Computed values

1. Na3SbTe4 (Pm-3m): PET-OMat-S (machine-learned potential) unit cell volume 251.6 Å³, number of atoms in the cell 8
2. Li$_{7}$NaO$_{4}$ (P-43m): DFT (PBEsol) cell volume V 106.4 Å³, number of formula units Z 1
3. KLaTiO4 (P4/nmm): DFT (PBEsol) cell volume 195.6 Å³, number of formula units Z 2
4. Al$_{2}$B$_{3}$N$_{3}$Sb$_{2}$ (R3m): vdW-DF2 cell volume V (hexagonal axes) 426.6 Å³, number of atoms in the cell 30
5. Pd$_{2}$LaP$_{2}$ (I4/mmm): AM05 unit cell volume 171.8 Å³, number of formula units Z 2
6. SnSi$_{2}$ (P3m1): RPBE unit cell volume (6 atoms) 156.8 Å³
7. MoW$_{2}$Si$_{6}$ (C222): PET-MAD-S 1.6 (machine-learned potential) cell volume (Z = 2) 238.9 Å³
8. Zn$_{4}$MgLa$_{2}$Si$_{3}$ (P-4m2): DFT (r2SCAN) unit cell volume (10 atoms) 192.1 Å³
9. Be$_{2}$Co$_{4}$KAs$_{2}$ (P4/mmm): DFT (r2SCAN) cell volume 131.8 Å³, number of atoms in the cell 9
10. reidite (ZrSiO$_{4}$): DFT (r2SCAN) volume of the conventional unit cell 236.7 Å³, number of atoms in the cell 24
11. Mo3NbAl2N2 (P3m1): DFT (PBEsol) unit-cell volume 103.3 Å³, number of formula units Z 1
12. BeNaH$_{3}$ (P2$_{1}$2$_{1}$2$_{1}$): DFT (r2SCAN) unit-cell volume 202.6 Å³, number of atoms in the cell 20, volume per atom 10.13 Å³
13. Ir$_{3}$Rh$_{3}$Y$_{2}$B$_{4}$ (P2/m): DFT (r2SCAN) unit cell volume (Z = 1) 158.8 Å³
14. InFe$_{2}$Th$_{2}$ (Cmmm): DFT (r2SCAN) volume of the unit cell (Z = 2) 232.3 Å³, volume per atom 23.23 Å³
15. RhNb$_{6}$Ti$_{2}$ (C2/m): DFT (r2SCAN) unit-cell volume 308.7 Å³, number of formula units Z 2
16. Ni$_{3}$CuO$_{4}$ (Cmmm): DFT (r2SCAN) unit-cell volume (Z = 2) 146.6 Å³, volume per atom 9.160 Å³
17. Ca$_{2}$SiO$_{4}$ (P2$_{1}$/m): rigid-ion Morse (force field) (remark: doubtful) cell volume 185.2 Å³, number of atoms in the cell 14
18. RhIr$_{2}$La$_{4}$ (C2/m): DFT (r2SCAN) cell volume (Z = 2) 400.8 Å³
19. A15 Nb$_{3}$Si (Pm-3n): OFR2 unit cell volume (Z = 2) 130.3 Å³
20. SrGa4O7 (C2/c): CHGNet 0.3.0 (machine-learned potential) conventional cell volume 708.4 Å³, number of atoms in the cell 48
21. AcAgO2 (P63/mmc): DFT (r2SCAN) unit cell volume (Z = 2) 169.8 Å³
22. ZrCeSb (I4/mmm): DFT (r2SCAN) unit cell volume (Z = 4) 331.0 Å³, volume per atom 27.58 Å³
23. AgMo (R-3m): DFT (r2SCAN) conventional cell volume (hexagonal axes, 6 atoms) 97.67 Å³
24. BaLa2In2Se7 (Pbam): rev-vdW-DF2 cell volume V 660.5 Å³, number of formula units Z 2